When SICl2 in C2/m is calculated with r2SCAN+rVV10, the magnetization M is 0.00 Bohr magnetons per atom.